DFT results

formula & symmetry & system & method & remark & E_vac − E_F [eV] \\
\hline
In5Bi2Te & Cm & (110) surface, ending in half a plane of InBi over InTe & r2SCAN+rVV10 & - & 4.2 \\
cobalt silicide Co3Si & #63 & (001) facet, 5.5 Å film & DFT-HSE06 & doubtful: the cells may be in different spin or electronic states, so their differences needn't come from the stated change & 4.4 \\
scandium indium nitride Sc3InN2 & #194 & (10-12) facet & DFT-r2SCAN & - & 3.2 \\
(101)-oriented intermetallic Ba5Mg4In4 surface & #12 & 4.7 Å film & AM05 & - & 1.1 \\
(001)-oriented intermetallic Ca2MgNi2 surface & #71 & outermost layer Ca, subsurface MgNi2 & DFT-r2SCAN & - & 2.4 \\
lithium radium silver arsenide LiRaAgAs2 & #119 & (100) facet, 6.9 Å film & MVS & - & 2.6 \\
scandium titanium oxide ScTi2O5 & #15 & (310) facet & DFT-r2SCAN & - & 3.6 \\
iron aluminum silicide Fe5Al4Si & #123 & (110) facet, 4.0 Å film & PBEsol+SOC & - & 4.5 \\
IrCo6Ni5 & Immm & (001) surface, 10.4 Å film & DFT-r2SCAN & - & 4.6 \\
(10-12)-oriented intermetallic EuYIn surface & #194 & - & DFT-r2SCAN & - & 3.1 \\
(11-20)-oriented intermetallic BaCu2In surface & #166 & 9.0 Å film & r2SCAN+SOC & - & 3.2 \\
manganese iron boride MnFeB2 & #11 & (012) facet, outermost layer 2 B, subsurface MnFe & DFT-r2SCAN & - & 4.8 \\
Hf2Ti3C4 & C2/m & (201) surface & DFT-r2SCAN & - & 3.5 \\
(001)-oriented intermetallic Nd2Ni2Al surface & #71 & outermost layer Nd, subsurface Ni2Al & DFT-r2SCAN & - & 2.2 \\
lead tantalum sulfide PbTaS2 & #194 & (10-11) facet, outermost layer Pb, subsurface S & DFT-r2SCAN & - & 4.2 \\
(001)-oriented intermetallic Mn5Co surface & #65 & outermost layer Mn2Co, subsurface 3 Mn & DFT-r2SCAN & - & 4.5 \\